Simulation summary

At the r2SCAN, against HSE06's band edges level, Na incorporated on the Cd sublattice in orthorhombic CdBe₂Se₃ in Fdd2 shows an acceptor level above the VBM of 0.48 eV and an energy separation between the deepest defect level and the nearest band edge of 0.48 eV.
At the r2SCAN+rVV10, against HSE06's band edges level, a N interstitial defect in monoclinic MgHg₂Te₃ in Cc shows an acceptor level above the VBM of 0.89 eV and an energy separation between the deepest defect level and the nearest band edge of 0.16 eV.
According to a hydrogen-like model (on r2SCAN's band mass), interstitial H in ScZnPO in R-3m (remark: a hydrogen-like estimate) has an acceptor level above the VBM of 0.01 eV and an energy separation between the deepest defect level and the nearest band edge of 0.01 eV.
According to r2SCAN+rVV10, against HSE06's band edges, a Co interstitial defect in orthorhombic HoSeBr in Pmmn (remark: 4f levels left out) has an acceptor level above the VBM of 3.05 eV and an energy separation between the deepest defect level and the nearest band edge of 0.73 eV.
At the a hydrogen-like model (on r2SCAN's band mass) level, B incorporated on the Si sublattice in tetragonal AgCuHgSiSe₄ in I4̄ (remark: a hydrogen-like estimate) shows an acceptor level above the VBM of 0.04 eV and an energy separation between the deepest defect level and the nearest band edge of 0.04 eV.
According to r2SCAN, against HSE06's band edges, Zr on Ta's site in M'-LuTaO4 in P2/c has an acceptor level above the VBM of 1.15 eV and an energy separation between the deepest defect level and the nearest band edge of 1.15 eV.
At the r2SCAN, against HSE06's band edges level, Li on Zn's site in CdZnS2 in Pna21 shows an acceptor level above the VBM of 0.37 eV, an energy separation between the deepest defect level and the nearest band edge of 0.37 eV, a photon energy ħω_max at the maximum of the defect emission band of 1.94 eV and a classical capture barrier height in the configuration coordinate diagram of 2.58 eV.